Task: estimate the r2SCAN+rVV10 result for ordered NiPSe₁.₅S₁.₅ (P1, #1).
Answer: lattice strain on going from bulk to free-standing monolayer 0.0 %, interlayer spacing in the crystal 6.49 Å and shortest interatomic distance between layers 3.78 Å